First-principles data

## orthorhombic Ag4Ge4Sr3 [Immm]
r2SCAN results
Sr 4d contribution to N(EF) in states per eV per Sr atom: 0.34
Ag 4d contribution to N(EF) in states per eV per Ag atom: 0.091
Ge 4s contribution to N(EF) in states per eV per Ge atom: 0.027
Ge 4p contribution to N(EF) in states per eV per Ge atom: 0.61